r²SCAN gives Al6 As3 In2 Sb5 (space group P3m1, No. 156) (-0.5% (0001) biaxial strain) a lattice strain Δd/d0 of the (0001) planes of 0.223 %.
GGA-PBEsol gives Ba1 Gd1 S2 (space group R-3m, No. 166) (-1.2% (0001) biaxial strain) a lattice strain Δd/d0 of the (0001) planes of 1.078 %.